{"formula": "cubic Sc-Fe-Pd compound ScFePd₆", "sg": "Fm3̄m", "xc": "r2SCAN", "first-neighbor distance r(Fe–Pd) [Å]": 2.77, "first-neighbor distance r(Sc–Pd) [Å]": 2.77}
{"formula": "tetragonal cadmium antimonide CdSb₂", "sg": "I4₁22", "case": "interstitial hydrogen (Hᵢ)", "xc": "a hydrogen-like model (on r2SCAN+rVV10's band mass)", "remark": "a hydrogen-like estimate", "deepest defect level measured from the nearest band edge [eV]": 0.00, "donor CTL below the CB minimum [eV]": 0.00}
{"formula": "film of cubic AlAs(110) on monoclinic Ca₃WO₆(101̄)", "xc": "r2SCAN+rVV10", "interface separation energy [J m⁻²]": 1.82, "minimum atom–atom distance between film and substrate [Å]": 1.76, "dipole potential step across the interface [eV]": 1.76}
{"formula": "chalcopyrite copper gallium selenide", "sg": "I4̄2d", "case": "hole-type charge carriers", "xc": "HSE06 with spin–orbit coupling", "thermopower S with 1e+18 carriers/cm³ at 600 K [uV/K]": 601, "thermopower S with 1e+19 carriers/cm³ at 600 K [uV/K]": 406, "thermopower S with 1e+20 carriers/cm³ at 600 K [uV/K]": 228, "thermopower S with 1e+21 carriers/cm³ at 600 K [uV/K]": 102}
{"formula": "orthorhombic Ca-Ni-Al compound CaNi₅Al₇", "sg": "Imm2", "xc": "r2SCAN", "elastic constant C11 [GPa]": 260, "elastic constant C12 [GPa]": 68.5, "elastic constant C13 [GPa]": 57.5, "elastic constant C22 [GPa]": 268, "elastic constant C23 [GPa]": 57.5, "elastic constant C33 [GPa]": 285}
{"formula": "tetragonal Ir-Nb-Al compound Ir₂NbAl", "sg": "P4/mmm", "xc": "PBEsol with spin–orbit coupling", "electrical resistivity along the a axis at 300 K [μΩ-cm]": 11, "electrical resistivity along the c axis at 300 K [μΩ-cm]": 9.3}
{"formula": "cubic boron arsenide", "case": "hydrogen-beryllium pair (Hᵢ–Be_B)", "xc": "HSE06", "metastable (0/-) CTL above the VBM [eV]": 1.61, "metastable (0/-) CTL below the CBM [eV]": 0.21, "metastable (-/2-) CTL above the VBM [eV]": 1.38, "metastable (-/2-) CTL below the CBM [eV]": 0.45}
{"formula": "FeIrAs", "sg": "P-62m", "xc": "PBEsol+DMFT", "largest local d moment surviving at long times in the paramagnet [μ_B]": 2.184, "largest instantaneous d-shell magnetic moment [μ_B]": 2.502}
{"formula": "A15 PtMo₃", "case": "arsenic dopant on a platinum site (As_Pt), substituted fraction x = 1/8", "xc": "r2SCAN", "unit cell dimension a [Å]": 4.979, "mean distance between the dopant and its 12 nearest neighbours [Å]": 2.762, "volumetric strain based on volume per atom [%]": -0.360}
{"formula": "Rb2Ir3NbO12", "sg": "C2", "xc": "HSE06", "theoretical bandgap [eV]": 0.45}
{"formula": "orthorhombic Ca-La-Rh-Ga compound CaLaRhGa", "sg": "Amm2", "xc": "r2SCAN", "ħω_p [eV]": 3.21, "√⟨v_F²⟩ [×10⁵ m/s]": 3.80, "ρ·λ [×10⁻¹⁶ Ω m²]": 19.2, "ħω_p,min [eV]": 2.56, "largest principal value of ωp [eV]": 3.88, "resistivity scaling figure of merit ρλ for the best axis [×10⁻¹⁶ Ω m²]": 14.4}
{"formula": "monoclinic strontium cobalt iridium oxide Sr₃CoIrO₆", "sg": "C2/c", "xc": "r2SCAN+U", "u_rms(Sr) along a at 298 K [Å]": 0.079, "r.m.s. amplitude of vibration of strontium parallel to the b axis at 298 K [Å]": 0.076, "rms displacement of Sr along c at 298 K [Å]": 0.075, "u_rms(Co) along a at 298 K [Å]": 0.100, "r.m.s. amplitude of vibration of cobalt parallel to the b axis at 298 K [Å]": 0.090, "rms displacement of Co along c at 298 K [Å]": 0.094}
{"formula": "tetragonal Sc-Ti-Zn compound ScTi₂Zn₃", "sg": "P4/mmm", "xc": "r2SCAN", "first-neighbor distance r(Ti–Zn) [Å]": 2.72, "first-neighbor distance r(Sc–Zn) [Å]": 2.86}
{"formula": "tetragonal Hf-V-Mo compound HfV₄Mo₅", "sg": "P4/mmm", "xc": "r2SCAN", "ρ × λ (worst axis) [×10⁻¹⁶ Ω m²]": 12.6}
{"formula": "tetragonal platinum tin antimonide Pt₅SnSb", "sg": "P4/mmm", "xc": "r2SCAN", "modulus of rigidity (G) [GPa]": 44.6, "elastic modulus [GPa]": 124, "ν": 0.39, "density ρ [g/cm3]": 16.4, "bulk modulus −V(∂P/∂V) [GPa]": 195, "universal anisotropy index A^U": 0.86}
{"formula": "tetragonal ordered Zr₀.₅Ti₀.₅Zn", "sg": "P4/mmm", "xc": "r2SCAN", "average QTAIM charge of Zr [e]": 1.06, "average QTAIM charge of Ti [e]": 1.10, "average QTAIM charge of Zn [e]": -1.08}
{"formula": "orthorhombic Sc-Ag-Zn compound ScAg₆Zn₅", "sg": "Cmmm", "xc": "r2SCAN", "EFG Vzz (Sc) [×10²¹ V/m²]": 0.68, "EFG asymmetry parameter η at the Sc site": 0.96, "absolute value of the nuclear quadrupole coupling constant of scandium [MHz]": 3.62, "highest-frequency Sc NQR line [MHz]": 0.698}
{"formula": "trigonal Ca-Mg-Bi compound CaMg₅Bi₄", "sg": "P3̄m1", "xc": "HSE06", "theoretical direct band gap [eV]": 0.71}
{"formula": "rhombohedral Co-Ru-Pd compound CoRu₂Pd₃", "sg": "R32", "xc": "SevenNet-0 (machine-learned potential)", "enthalpy of formation [eV/atom]": 0.21}
{"formula": "trigonal nickel germanide NiGe₃", "sg": "P3̄m1", "xc": "r2SCAN", "atomic volume [Å3/atom]": 17.3}
{"formula": "Cd0.633Mg0.367CN2", "sg": "R-3m", "case": "random alloy", "xc": "r2SCAN", "enthalpy of formation [eV/atom]": -0.28}
{"formula": "Nb2Fe3Ru", "sg": "R-3m", "xc": "r2SCAN", "theoretical bandgap [eV]": 0.00}
{"formula": "hexagonal lanthanum zinc phosphide LaZn₃P₃", "sg": "P6₃/m", "xc": "r2SCAN", "average QTAIM charge of La [e]": 1.74, "average QTAIM charge of Zn [e]": 0.60, "average QTAIM charge of P [e]": -1.17}
{"formula": "Li4TeS", "sg": "P4/mmm", "xc": "r2SCAN", "theoretical smallest direct gap including spin–orbit coupling (SOC) [eV]": 2.55}